{"compound": "K3InAs2", "space_group": "Ibam", "method": "r2SCAN+rVV10", "formation energy relative to the convex hull [meV atom⁻¹]": 0.0, "cohesive energy per atom [eV/atom]": 2.53, "D_calc [g cm⁻³]": 3.21}
{"compound": "Ra3ThS7", "space_group": "Imm2", "method": "r2SCAN+rVV10", "formation energy relative to the convex hull [meV atom⁻¹]": 10, "cohesive energy per atom [eV/atom]": 4.95, "D_calc [g cm⁻³]": 5.75, "energy of formation including the spin-orbit interaction [eV/atom]": -1.961}